{"formula": "MgPb3SnTe5", "sg": "R3m", "case": "R3m order with 21% unlike pairs", "xc": "PBEsol", "energy measured from that of the R3m ordering with an unlike-pair fraction of 29% [meV per atom]": 2.609}